DFT results

Calculations on a Lu atom occupying an Y site in a-Y₄₀O₆₀ (at.%) (average over sites) with HSE06 (remark: this method missed its lab check; a learned potential made the glass; only 3 of 6 sites gave a value) yield an Et − EV, vertical transition +1 → 0 of 2.08 eV and a vertical charge transition level below the CBM, charge +1 to 0 of 3.09 eV. Calculations on a Cl atom occupying an O site in a-Te₃₃.₃₃O₆₆.₆₇ (at.%) (average over sites) with HSE06 (remark: this method missed its lab check; a learned potential made the glass; only 2 of 6 sites gave a value) yield an Et − EV, vertical transition -1 → 0 of 0.72 eV and a vertical charge transition level below the CBM, charge -1 to 0 of 3.23 eV. Calculations on interstitial H in amorphous SiO2 (mean over sites) with HSE06 (remark: this method missed its lab check; a learned potential made the glass; HSE06 spreads holes too much in silica; often inside a band) yield an Et − EV, vertical transition 0 → +1 of -0.92 eV and a vertical charge transition level below the CBM, charge 0 to +1 of 8.42 eV. With HSE06, we obtain for a Mo atom occupying a Si site in a-Si₃₆.₃₆N₁₈.₁₈O₄₅.₄₅ (at.%) (average over sites) (remark: this method missed its lab check in oxides; a learned potential made the glass; HSE06 spreads holes too much in silica) an Et − EV, vertical transition 0 → -1 of 5.00 eV, a vertical charge transition level below the CBM, charge 0 to -1 of 0.45 eV, an Et − EV, vertical transition -1 → 0 of 2.32 eV and a vertical charge transition level below the CBM, charge -1 to 0 of 3.14 eV.